First-principles data

formula; symmetry; method; remark; result
KBaN2H3; P21/m; vdW-DF3-opt2; -; volume of the conventional unit cell (14 atoms) 206.9 Å³
CuY3O; P4/mbm; PET-OMat-S (machine-learned potential); -; cell volume (10 atoms) 205.7 Å³
Al2Lu; P6/mmm; PET-MAD-S 1.6 (machine-learned potential); -; unit-cell volume (3 atoms) 58.99 Å³
Ru3Ti2Sc; P4/mmm; DFT-r2SCAN; -; volume of the unit cell (Z = 1) 90.12 Å³
ZrSiC2; P63mc; DFT-PBEsol; -; "cell volume V 104.9 Å³; number of atoms in the cell 8"
beta-Co; -; DFT-PBE; doubtful; cell volume (4 atoms) 41.04 Å³
Pd6Cu; C2/m; SG4; -; unit cell volume (14 atoms) 197.7 Å³
TlAuI4; C2/m; rVV10; -; "unit cell volume (12 atoms) 477.6 Å³; volume per atom 39.80 Å³"
ZrSr2TeO6; R-3; DFT-r2SCAN; -; "unit-cell volume (hexagonal axes, Z = 3) 433.8 Å³; volume per atom 14.46 Å³"
Zn2PtTi5; I4/mmm; MACE-MPA-0 (machine-learned potential); -; "unit-cell volume (16 atoms) 254.6 Å³; volume per atom 15.91 Å³"
Mg6ScLa; P4/mmm; DFT-r2SCAN; -; "cell volume V (Z = 1) 204.1 Å³; volume per atom 25.51 Å³"
Sn2Mn; Pnnm; DFT-HSE06; "not the ground state; doubtful: it relaxed to a cell whose proportions differ from the given one's by over 8%"; unit cell volume (6 atoms) 146.9 Å³
SbPS2Se2; P1; DFT-PBEsol; -; "unit cell volume 152.7 Å³; number of atoms in the cell 6"
In3Cd6Co2K; P6/mmm; DFT-PBE; -; "unit cell volume (Z = 1) 289.3 Å³; volume per atom 24.11 Å³"
CdCs2SeSO6; R3m; MACE-MPA-0+D3(BJ) (machine-learned potential); -; "unit cell volume (hexagonal axes) 612.1 Å³; number of formula units Z 3; volume per atom 18.55 Å³"
ordered SrHf0.5Zr0.5O3; P21/m; DFT-r2SCAN; -; "cell volume V 275.4 Å³; number of atoms in the cell 20; volume per atom 13.77 Å³"
SnMgAs2; R3m; DFT-PBEsol; -; "unit-cell volume (hexagonal axes) 330.3 Å³; number of atoms in the cell 12"
fergusonite YNbO4; C2/c; SevenNet-0 (machine-learned potential); -; cell volume V (Z = 4) 306.8 Å³
BaIr2In5; Immm; PET-MAD-S 1.6 (machine-learned potential); -; "unit cell volume 389.3 Å³; number of formula units Z 2"
V5CuO12; C2; DFT-HSE06; -; "unit cell volume 485.3 Å³; number of atoms in the cell 36"
SrSnBi2; P4/mmm; DFT-r2SCAN; -; "volume of the conventional unit cell 124.8 Å³; number of formula units Z 1"
Na2CaS2; P-3m1; PET-OMat-S+D3(BJ) (machine-learned potential); -; "cell volume V 109.8 Å³; number of formula units Z 1"
Gd5Te7; C2/m; DFT-r2SCAN; -; volume of the unit cell (Z = 2) 796.1 Å³
WZnF6; R-3; PET-OMat-S (machine-learned potential); -; conventional cell volume (hexagonal axes, Z = 3) 356.8 Å³
AlCsTe2; C2/c; r2SCAN+rVV10; -; "unit cell volume (Z = 4) 639.7 Å³; volume per atom 39.98 Å³"
SnCsI2Br perovskite; P4/mmm; PET-OMat-S (machine-learned potential); -; "cell volume (5 atoms) 234.7 Å³; volume per atom 46.93 Å³"
SrB2C2; P4/mbm; r2SCAN+rVV10; -; "volume of the unit cell 118.1 Å³; number of formula units Z 2"
PaBO4; I41/a; r2SCAN+rVV10; -; "cell volume V (24 atoms) 237.6 Å³; volume per atom 9.900 Å³"
SnFeLaN; P4/nmm; DFT-PBEsol; -; unit cell volume (Z = 2) 142.7 Å³
NiCo7Fe8; P4/mmm; DFT-PBE; -; "unit cell volume (Z = 1) 184.3 Å³; volume per atom 11.52 Å³"
BaCa3BiTe2Br; Immm; DFT-HSE06; -; "volume of the conventional unit cell 570.9 Å³; number of atoms in the cell 16; volume per atom 35.68 Å³"
AlP3F18; R32; r2SCAN+rVV10; -; "volume of the unit cell (hexagonal axes) 774.8 Å³; number of formula units Z 3"